At the r2SCAN+U level, ZnMn2F6 [#136] shows a magnetic moment of 0.00 μB/formula unit.

According to r2SCAN+rVV10, CrTiZrN3 [#107] (remark: another spin order may be lower) has a magnetic moment of 2.45 μB/formula unit.